Calculated properties

r2SCAN meta-GGA gives AgTiSc₂N (No. 123) a distance to the convex hull of 60 meV/atom, a cohesive energy E_c of 5.02 eV/atom, a density of states at the Fermi level of 0.41 per eV per atom, a band value of the electronic specific heat coefficient of 4.85 mJ/(mol K²) and a density of 5.32 g/cm³.
PBEsol+DMFT predicts that Nb₃B₄ (No. 71) has a Sommerfeld coefficient of 5.201 mJ/(mol K²).